Task: estimate the r2SCAN result for monoclinic Ce$_{6}$CO$_{5}$ (space group C2/m).
Answer: energy above hull 0.0 meV/atom, cohesive energy 6.48 eV/atom, states at Fermi level 0.88 per eV per atom, unenhanced Sommerfeld coefficient 25.0 mJ/(mol K²) and density 7.96 g/cm³

Task: estimate the r²SCAN+U result for trigonal Pu<sub>2</sub>NaCs<sub>3</sub>Cl<sub>9</sub> (space group P-3m1).
Answer: energy above hull 0.0 meV/atom, states at Fermi level 0.38 per eV per atom, unenhanced Sommerfeld coefficient 13.3 mJ/(mol K²), density 4.04 g/cm³ and states at Fermi level with spin-orbit coupling 0.41 per eV per atom

Q: What does r2SCAN give for Ca2MgAg3Ga4 (space group P-4m2)?
A: The energy above hull is 113 meV/atom, the cohesive energy is 2.88 eV/atom, the states at Fermi level is 0.46 per eV per atom, the unenhanced Sommerfeld coefficient is 10.9 mJ/(mol K²) and the density is 5.64 g/cm³.

Task: estimate the r2SCAN result for orthorhombic La$_{2}$Pt$_{3}$Si$_{5}$ (space group Ibam).
Answer: energy above hull 0.0 meV/atom, cohesive energy 5.89 eV/atom, states at Fermi level 0.27 per eV per atom, unenhanced Sommerfeld coefficient 6.3 mJ/(mol K²), density 9.22 g/cm³ and formation energy with spin-orbit coupling -1.055 eV/atom

Q: What does r2SCAN give for tetragonal MnHf$_{4}$N$_{5}$ (space group I4/m)?
A: The energy above hull is 21 meV/atom, the cohesive energy is 6.94 eV/atom, the states at Fermi level is 0.19 per eV per atom, the unenhanced Sommerfeld coefficient is 4.4 mJ/(mol K²), the density is 12.17 g/cm³ and the formation energy with spin-orbit coupling is -1.675 eV/atom.

Q: What does r2SCAN give for LaPtSiN (space group P4/nmm)?
A: The energy above hull is 20 meV/atom, the cohesive energy is 6.13 eV/atom, the states at Fermi level is 0.37 per eV per atom, the unenhanced Sommerfeld coefficient is 3.48 mJ/(mol K²), the density is 9.32 g/cm³ and the formation energy with spin-orbit coupling is -1.358 eV/atom.

Q: What does r2SCAN give for tetragonal Ti$_{4}$AuIn$_{3}$ (space group P4/mmm)?
A: The energy above hull is 21 meV/atom, the cohesive energy is 3.98 eV/atom, the states at Fermi level is 0.56 per eV per atom, the unenhanced Sommerfeld coefficient is 10.56 mJ/(mol K²), the density is 8.21 g/cm³ and the formation energy with spin-orbit coupling is -0.324 eV/atom.

Task: estimate the r2SCAN result for orthorhombic Sc$_{2}$CoSi (space group Amm2).
Answer: energy above hull 110 meV/atom, cohesive energy 4.90 eV/atom, states at Fermi level 0.59 per eV per atom, unenhanced Sommerfeld coefficient 5.56 mJ/(mol K²) and density 4.22 g/cm³

Q: What does r2SCAN give for orthorhombic Y$_{2}$NiRuZn (space group Imm2)?
A: The energy above hull is 0.0 meV/atom, the cohesive energy is 4.55 eV/atom, the states at Fermi level is 0.65 per eV per atom, the unenhanced Sommerfeld coefficient is 7.60 mJ/(mol K²) and the density is 7.01 g/cm³.

Q: What does r2SCAN give for orthorhombic MgPdAl (space group Pnma)?
A: The energy above hull is 24 meV/atom, the cohesive energy is 3.78 eV/atom, the states at Fermi level is 0.32 per eV per atom, the unenhanced Sommerfeld coefficient is 2.25 mJ/(mol K²) and the density is 5.25 g/cm³.

Task: estimate the r2SCAN result for orthorhombic Ag$_{6}$InBi (space group Pmm2).
Answer: energy above hull 47 meV/atom, cohesive energy 2.72 eV/atom, states at Fermi level 0.27 per eV per atom, unenhanced Sommerfeld coefficient 5.12 mJ/(mol K²), density 10.35 g/cm³ and formation energy with spin-orbit coupling 0.029 eV/atom

Task: estimate the r2SCAN result for CoIr3Si2 (space group Pmc21).
Answer: energy above hull 108 meV/atom, cohesive energy 6.36 eV/atom, states at Fermi level 0.60 per eV per atom, unenhanced Sommerfeld coefficient 8.46 mJ/(mol K²), density 14.74 g/cm³ and formation energy with spin-orbit coupling -0.438 eV/atom

Task: estimate the r2SCAN result for monoclinic Sc$_{2}$FeCoGa$_{4}$ (space group Pm).
Answer: energy above hull 90 meV/atom, cohesive energy 4.05 eV/atom, states at Fermi level 0.43 per eV per atom, unenhanced Sommerfeld coefficient 8.08 mJ/(mol K²) and density 6.38 g/cm³

Q: What does r2SCAN give for hexagonal Y$_{3}$FeIn$_{2}$Al$_{3}$ (space group P$\bar{6}$2m)?
A: The energy above hull is 69 meV/atom, the cohesive energy is 4.09 eV/atom, the states at Fermi level is 0.28 per eV per atom, the unenhanced Sommerfeld coefficient is 5.94 mJ/(mol K²) and the density is 5.37 g/cm³.

Q: What does r2SCAN give for Gd2CoAl4Ge2 (space group I4/mmm)?
A: The energy above hull is 0.0 meV/atom, the cohesive energy is 4.54 eV/atom, the states at Fermi level is 0.22 per eV per atom, the unenhanced Sommerfeld coefficient is 4.77 mJ/(mol K²) and the density is 6.24 g/cm³.

Q: What does r2SCAN give for monoclinic La$_{8}$Co$_{3}$Pt$_{2}$ (space group C2/m)?
A: The energy above hull is 139 meV/atom, the cohesive energy is 4.71 eV/atom, the states at Fermi level is 0.70 per eV per atom, the unenhanced Sommerfeld coefficient is 21.6 mJ/(mol K²), the density is 7.13 g/cm³ and the formation energy with spin-orbit coupling is -0.313 eV/atom.

Q: What does r2SCAN give for W5Mo6Cr (space group Immm)?
A: The energy above hull is 54 meV/atom, the cohesive energy is 6.38 eV/atom, the states at Fermi level is 0.53 per eV per atom, the unenhanced Sommerfeld coefficient is 15.0 mJ/(mol K²), the density is 13.83 g/cm³ and the formation energy with spin-orbit coupling is 0.054 eV/atom.

Q: What does r2SCAN give for orthorhombic Sc$_{2}$Ni$_{8}$P (space group Amm2)?
A: The energy above hull is 36 meV/atom, the cohesive energy is 4.89 eV/atom, the states at Fermi level is 0.69 per eV per atom, the unenhanced Sommerfeld coefficient is 17.8 mJ/(mol K²) and the density is 7.01 g/cm³.

Q: What does r²SCAN+rVV10 give for tetragonal Sr$_{2}$CaAuN (space group P4/mmm)?
A: The energy above hull is 96 meV/atom, the cohesive energy is 3.66 eV/atom, the states at Fermi level is 0.49 per eV per atom, the unenhanced Sommerfeld coefficient is 5.75 mJ/(mol K²), the density is 5.59 g/cm³ and the formation energy with spin-orbit coupling is -0.721 eV/atom.

Task: estimate the r2SCAN result for monoclinic K$_{2}$Br$_{3}$F$_{6}$ (space group C2/c).
Answer: energy above hull 63 meV/atom, cohesive energy 2.57 eV/atom, states at Fermi level 0.18 per eV per atom, unenhanced Sommerfeld coefficient 4.6 mJ/(mol K²) and density 2.82 g/cm³

Task: estimate the r2SCAN result for tetragonal WMnCo$_{2}$ (space group P4/mmm).
Answer: energy above hull 117 meV/atom, cohesive energy 5.16 eV/atom, states at Fermi level 0.65 per eV per atom, unenhanced Sommerfeld coefficient 6.08 mJ/(mol K²), density 11.56 g/cm³ and formation energy with spin-orbit coupling 0.008 eV/atom

Task: estimate the r2SCAN result for orthorhombic YPt$_{2}$Ge (space group Pnma).
Answer: energy above hull 0.0 meV/atom, cohesive energy 5.94 eV/atom, states at Fermi level 0.32 per eV per atom, unenhanced Sommerfeld coefficient 3.04 mJ/(mol K²), density 12.57 g/cm³ and formation energy with spin-orbit coupling -1.071 eV/atom

Q: What does r2SCAN give for monoclinic Pd$_{5}$Cu$_{2}$Au$_{5}$ (space group C2/m)?
A: The energy above hull is 25 meV/atom, the cohesive energy is 3.89 eV/atom, the states at Fermi level is 0.41 per eV per atom, the unenhanced Sommerfeld coefficient is 11.6 mJ/(mol K²), the density is 14.7 g/cm³ and the formation energy with spin-orbit coupling is -0.113 eV/atom.

Task: estimate the r2SCAN result for orthorhombic Ni$_{4}$PdPt$_{5}$ (space group Pmmm).
Answer: energy above hull 21 meV/atom, cohesive energy 5.22 eV/atom, states at Fermi level 0.90 per eV per atom, unenhanced Sommerfeld coefficient 21.3 mJ/(mol K²), density 16.11 g/cm³ and formation energy with spin-orbit coupling -0.097 eV/atom

Q: What does r2SCAN give for hexagonal Ti$_{6}$MnAs$_{2}$ (space group P$\bar{6}$2m)?
A: The energy above hull is 38 meV/atom, the cohesive energy is 4.75 eV/atom, the states at Fermi level is 0.65 per eV per atom, the unenhanced Sommerfeld coefficient is 13.86 mJ/(mol K²) and the density is 5.74 g/cm³.

Task: estimate the r2SCAN result for monoclinic MnPd$_{8}$Te$_{2}$ (space group C2/m).
Answer: energy above hull 21 meV/atom, cohesive energy 4.01 eV/atom, states at Fermi level 0.39 per eV per atom, unenhanced Sommerfeld coefficient 10.0 mJ/(mol K²), density 10.43 g/cm³ and formation energy with spin-orbit coupling -0.309 eV/atom

Task: estimate the r2SCAN result for Cu2InSeS2 (space group Cc).
Answer: energy above hull 5 meV/atom, cohesive energy 3.61 eV/atom, states at Fermi level 0.48 per eV per atom, unenhanced Sommerfeld coefficient 6.78 mJ/(mol K²) and density 5.12 g/cm³

Task: estimate the r2SCAN result for Ti4Nb2Ga3C3 (space group C2/c).
Answer: energy above hull 2 meV/atom, cohesive energy 6.04 eV/atom, states at Fermi level 0.38 per eV per atom, unenhanced Sommerfeld coefficient 10.8 mJ/(mol K²) and density 6.23 g/cm³

Task: estimate the r2SCAN result for tetragonal Mn$_{2}$FeGe (space group P4/mmm).
Answer: energy above hull 28 meV/atom, cohesive energy 3.86 eV/atom, states at Fermi level 0.59 per eV per atom, unenhanced Sommerfeld coefficient 5.56 mJ/(mol K²) and density 7.53 g/cm³

Q: What does r2SCAN give for tetragonal FePd$_{14}$Al (space group P4/mmm)?
A: The energy above hull is 22 meV/atom, the cohesive energy is 4.31 eV/atom, the states at Fermi level is 0.95 per eV per atom, the unenhanced Sommerfeld coefficient is 36.0 mJ/(mol K²) and the density is 11.11 g/cm³.

Q: What does r2SCAN give for cubic Zr$_{3}$NbO (space group Pm$\bar{3}$m)?
A: The energy above hull is 96 meV/atom, the cohesive energy is 6.39 eV/atom, the states at Fermi level is 0.54 per eV per atom, the unenhanced Sommerfeld coefficient is 6.40 mJ/(mol K²) and the density is 7.03 g/cm³.

Q: What does r2SCAN give for Ti2CuZn3 (space group Pmm2)?
A: The energy above hull is 55 meV/atom, the cohesive energy is 3.14 eV/atom, the states at Fermi level is 0.43 per eV per atom, the unenhanced Sommerfeld coefficient is 6.12 mJ/(mol K²) and the density is 6.76 g/cm³.